First-principles data

With LDA, we obtain for Hf₃ZrO (Pm3̄m, no. 221) a cell volume per atom of 17.2 A^3/atom.
Calculations on Sr₂Ag₃Zn₂ (C2/m, no. 12) with r2SCAN yield an absorption cross section per particle volume (C_abs/V) for a small sphere immersed in water, 400 to 700 nm of 28 μm²/μm³ and an absorption cross section per particle volume (C_abs/V) for a small sphere immersed in water, 700 to 1350 nm of 5.0 μm²/μm³.
Calculations on La₂MgCBi (P4/mmm, no. 123) with r²SCAN+rVV10 yield a ⟨V_Bader⟩(La) of 23.9 Å³, a ⟨V_Bader⟩(Mg) of 8.8 Å³, a ⟨V_Bader⟩(C) of 23.3 Å³ and a ⟨V_Bader⟩(Bi) of 46.0 Å³.
With r2SCAN, we obtain for a (1 0 3)-oriented surface of MnCo₂Ga₃ (P4/mmm, no. 123) (terminated by MnCoGa₂ over CoGa) a work function φ of 4.65 eV.
With Boltzmann equation in the hybrid HSE06, we obtain for lithium nickel vanadate (Imma, no. 74) (remark: without scattering by spins) a HSE06 Boltzmann-transport lattice thermal conductivity anisotropy (highest/lowest direction) at 300 K of 1.62, a lowest directional lattice thermal conductivity at 300 K from the Boltzmann transport equation with HSE06 of 5.02 W/(m·K) and a κl,avg (HSE06, T = 300 K) of 6.66 W/(m·K).
With HSE06, we obtain for the complex formed by Si-site Ga and an interstitial Li atom in α-quartz silica (P3₂21, no. 154) (remark: Ga_Si–Li_i(-2) can rearrange into a lower defect; the host may rearrange around Ga_Si–Li_i(-2); some electrons of Ga_Si–Li_i(-2) may be the host's own; Ga_Si–Li_i can rearrange into a lower defect) a net magnetic moment of the defect with charge -2 of 0 μB.
Calculations on Ge-site Sb in bismuth germanate (I4̄3d, no. 220) with r²SCAN with HSE06 band edges yield a zero-phonon energy for electron capture at a centre of charge 0 of 2.82 eV, a relaxation energy for electron capture in charge state 0 of 1.70 eV, an average phonon energy ⟨ħω⟩ for electron trapping at a defect of charge 0 of 41 meV, a HR factor S, lower limit (e⁻ capture, charge state 0) of 41.8 and a luminescence peak if a centre of charge 0 captures an electron radiatively of 1.13 eV.
With r2SCAN, we obtain for Tb₂MgGe₂ (P4/mbm, no. 127) a cell volume per atom of 22.4 A^3/atom.
Calculations on a (1 1 3)-oriented surface of Sc₈ThGe₂S₈ (P2/m, no. 10) with r2SCAN yield a work function φ of 3.24 eV.
Calculations on Rh₃Ga₄ (R3̄m, no. 166) with r2SCAN yield a color coordinate L* of 79, a CIELAB a* (+ red, − green) of -3, a CIELAB b* of 12 and a chroma in the CIE L*a*b* colour space of 12.
Calculations on a dilute Sr dopant in Ba₄Si₂₃ (Pm3̄n, no. 223) with r2SCAN (remark: it replaces Ba; with a chemical potential of -1.37 eV for the replaced atom) yield an enthalpy of dissolution of the solute from its elemental form of -1.64 eV.
Calculations on Sr3Ag2In3 (Cmcm) with r2SCAN yield a closest Ag–In contact distance of 2.86 Å, a closest Sr–Ag contact distance of 3.36 Å and a closest Sr–In contact distance of 3.39 Å.
Calculations on NiCu₇ (R3̄m, no. 166) with r2SCAN yield an ωp,mid/ωp,max (principal values) of 1, a solar absorptance of a flat surface of 23 %, a T_vis (daylight, 10 nm thick film) of 33 %, a localised surface plasmon Q factor (−ε1/ε2) for 633 nm light of 1.00, a R at 633 nm of 70 % and a 633 nm reflectivity contrast between light polarizations of 2 points.
With PBE0, we obtain for rock-salt lithium chloride a theoretical Eg of 8.71 eV. In experiments on it, the band gap is 9.4 eV (NaCl structure).
With r²SCAN+rVV10 with HSE06 band edges, we obtain for La₂Zr₂O₇ (110) [Fd3̄m] covered by NiSi₂ (110) [Fm3̄m] (remark: this method failed a lab check: a barrier's change between two metals on one substrate) a Schottky barrier to the conduction band of 1.80 eV and a Schottky barrier to the valence band of 3.74 eV.
Calculations on BaPd₂O₄ (P2₁/m, no. 11) with MACE-MPA-0 (machine-learned potential) yield a lowest q = 0 optical phonon frequency ν_opt (minus sign if imaginary) of 49.10 cm⁻¹.
With r2SCAN, we obtain for hafnium tetrafluoride (P4₂/m, no. 84) (at 300 K) a frequency at which the normalised accumulated lattice thermal conductivity reaches 50% of 67 cm⁻¹ and a frequency at which the normalised accumulated lattice thermal conductivity reaches 90% of 126 cm⁻¹.
Calculations on Na3N (Pm-3m) with r2SCAN yield a lowest q = 0 optical phonon frequency ν_opt (minus sign if imaginary) of 101.0 cm⁻¹.
Calculations on Sr₃Pd₂Ga₉ (Immm, no. 71) with r2SCAN yield a DOS at EF of 0.35 per eV per atom.
Calculations on glassy Hf-La-O-N (cation ratio Hf:La = 53:47, N/(N+O) = 0.49) with r²SCAN with HSE06's shift (remark: a learned potential made the glass) yield a theoretical band gap energy by the Tauc method of 3.100 eV and a refractive index (633 nm) of 2.430.
Calculations on fluorite-type PtAl2 (Fm-3m) (+2.4% uniaxial strain along [111], other dimensions held) with MEAM (force field) yield a lowest q = 0 optical phonon frequency ν_opt (minus sign if imaginary) of 308.5 cm⁻¹.
Calculations on ScAlTe₃ (Cmc2₁, no. 36) with r²SCAN+D3(BJ) yield a CBM effective mass of 0.59 m_e.
With AM05, we obtain for Ni-site Fe in Sc₃PdNi₂ (P4/mmm, no. 123) (1 in 8) (remark: doubtful: it includes the strain energy of another functional's geometry) a substitution energy of 0.70 eV.
Calculations on PtAgZn₆ (P6̄m2, no. 187) with PBEsol (remark: without LO-TO splitting) yield a highest-frequency Γ mode without LO–TO splitting of 210 cm⁻¹.